We ran HSE06 on InGa3Al2AsSb5 (P1) and found that its cell volume is 346.7 Å³, its number of formula units Z is 1 and its volume per atom is 28.89 Å³.
We ran r2SCAN on Mn2AlC (P-3m1) and found that its conventional cell volume is 91.52 Å³ and its number of atoms in the cell is 8.
When tantalum vanadium nitride (Ta₂VN₅) (P6₃/mmc) is calculated with r2SCAN, the unit cell volume (Z = 2) is 171.4 Å³.
We ran PET-MAD-S 1.6 (machine-learned potential) on Pt₄SiGe₃ (Pmm2) and found that its unit cell volume is 160.8 Å³ and its number of formula units Z is 1.
We ran PBEsol on the Y-Zr-Ir-Ga compound YZrIr₂Ga (F222) and found that its unit cell volume (20 atoms) is 386.4 Å³.
When C₂₇H₂₈AsI₂PPd (P1) is calculated with r2SCAN+rVV10, the unit cell volume (60 atoms) is 661.8 Å³ and the volume per atom is 11.03 Å³.
When TiNi4 (I4/m) is calculated with r2SCAN+rVV10, the unit cell volume is 111.8 Å³ and the number of formula units Z is 2.
We ran SevenNet-l3i5 (machine-learned potential) on barium aluminum hafnium oxide (BaAl₂HfO₆) (I-42m) and found that its cell volume (20 atoms) is 219.2 Å³.